monoclinic Ti₃PtSi₄ [Pm]
functional: PET-OMAD-S (machine-learned potential)
unit cell volume: 115.5 Å³
number of atoms in the cell: 8

orthorhombic Ta₄Cu₃PtAl₈ [Immm]
functional: PBE
unit cell volume: 503.5 Å³
number of formula units Z: 2

rhombohedral GeBr₂ [R3̄m]
functional: r2SCAN+D4
unit cell volume (hexagonal axes): 268.0 Å³
number of atoms in the cell: 9

tetragonal MgHgSe₂ [P4̄m2]
functional: LDA
unit cell volume: 107.9 Å³
number of formula units Z: 1
volume per atom: 26.99 Å³